{"compound": "CaLaCu2Pb2", "space_group": "P-3m1", "method": "LDA", "conventional cell volume [Å³]": 136.6, "number of atoms in the cell": 6, "volume per atom [Å³]": 22.77}
{"compound": "NbSiC2", "space_group": "P-4m2", "method": "PBE", "volume of the unit cell (Z = 1) [Å³]": 49.92}
{"compound": "Cs2Ag2ZnAs2", "space_group": "C2/m", "method": "r2SCAN+rVV10", "cell volume [Å³]": 514.8, "number of atoms in the cell": 14}
{"compound": "SrW2O6", "space_group": "C2/m", "method": "r2SCAN", "volume of the conventional unit cell (18 atoms) [Å³]": 254.1}
{"compound": "Cu3OCl", "space_group": "P213", "method": "r2SCAN+rVV10", "cell volume (20 atoms) [Å³]": 298.0}
{"compound": "NaCu3MnS4", "space_group": "P-43m", "method": "r2SCAN", "unit cell volume (Z = 1) [Å³]": 173.0}
{"compound": "Cu2GaBTe4", "space_group": "I-4", "method": "HSE06", "volume of the unit cell [Å³]": 393.7, "number of atoms in the cell": 16}
{"compound": "Sn4SiC3", "space_group": "R3m", "method": "PBEsol", "cell volume (hexagonal axes) [Å³]": 410.8, "number of atoms in the cell": 24}
{"compound": "VWRu2Ni4Si10", "space_group": "C2", "method": "MACE-MPA-0 (machine-learned potential)", "cell volume V (36 atoms) [Å³]": 513.9, "volume per atom [Å³]": 14.28}
{"compound": "Sr2Pd4In3Sn", "space_group": "P-4m2", "method": "r2SCAN", "unit cell volume (Z = 1) [Å³]": 234.6, "volume per atom [Å³]": 23.46}
{"compound": "InGaAlP2As", "space_group": "Cm", "method": "SevenNet-l3i5+D3(BJ) (machine-learned potential)", "volume of the unit cell (24 atoms) [Å³]": 543.2}
{"compound": "NiTi", "space_group": "P-3", "method": "PET-OMAD-S (machine-learned potential)", "unit cell volume [Å³]": 235.3, "number of atoms in the cell": 18}
{"compound": "hexagonal close-packed zinc", "method": "LDA", "conventional cell volume [Å³]": 26.75, "number of atoms in the cell": 2}
{"compound": "Ru5Co", "space_group": "R32", "method": "PBEsol", "cell volume (hexagonal axes, Z = 3) [Å³]": 230.7}
{"compound": "Al7As5Sb2", "space_group": "R3m", "method": "GFN1-xTB (tight binding)", "volume of the conventional unit cell (hexagonal axes, 42 atoms) [Å³]": 954.4}
{"compound": "half-Heusler ScNiSb", "space_group": "F-43m", "method": "r2SCAN+rVV10", "unit cell volume (Z = 4) [Å³]": 222.2}